First-principles data

- ZnTeO4 [No. 216]: PBE unit-cell volume (24 atoms) 669.0 Å³